{"formula": "MoY3N5", "sg": "No. 11", "xc": "r2SCAN", "E_form [eV atom⁻¹]": -1.48}
{"formula": "PtCoMnTi", "sg": "No. 47", "xc": "r2SCAN", "compression modulus [GPa]": 163}
{"formula": "P6/mmm TaB2(10-12) on I-42d CdSnP2(101)", "xc": "r²SCAN+rVV10", "d_min (film–substrate) [Å]": 1.97, "interface dipole [eV]": -0.19}
{"formula": "amorphous HfSiO4", "case": "niobium incorporated on the silicon site (Nb_{Si})", "xc": "HSE06", "remark": "this method failed its lab check; a learned potential made the glass", "standard deviation of the (+1/0) trap level above EV among sites [eV]": 0.16, "standard deviation of the (0/-1) trap level above EV among sites [eV]": 0.37}
{"formula": "HfSnTi2S8", "sg": "No. 156", "xc": "r²SCAN+rVV10", "electron effective mass m* [m_e]": 0.95}
{"formula": "Al2Fe3Si4", "sg": "No. 63", "xc": "r²SCANh", "calculated energy gap [eV]": 0.00}
{"formula": "RbBS3", "sg": "No. 14", "case": "arsenic incorporated on the sulfur sublattice (As_{S}), crystallographic site 4e at (0.43, 0.68, 0.67), synthesis conditions most favoring the defect", "xc": "r²SCAN with HSE06 band edges", "formation energy E_f of the defect with charge +1 for a Fermi level at the top of the valence band [eV]": 0.59, "formation energy E_f of the defect with charge 0 for a Fermi level at the top of the valence band [eV]": 1.41, "formation energy E_f of the defect with charge -1 for a Fermi level at the top of the valence band [eV]": 2.78}
{"formula": "AlGa3N4", "sg": "No. 6", "case": "cobalt incorporated on the gallium sublattice (Co_{Ga}), 1b position, fractional coordinates 0.0, 0.5, 0.5", "xc": "r²SCAN with HSE06 band edges", "ZPL (h⁺ capture at q = -1) [eV]": 2.06, "E_rel (h⁺ capture at q = -1) [eV]": 0.43, "average phonon energy for hole capture in charge state -1 [meV]": 73, "lower limit of the Huang-Rhys parameter for hole capture at q = -1": 5.8, "vertical emission energy for radiative hole capture by the -1 state [eV]": 1.63}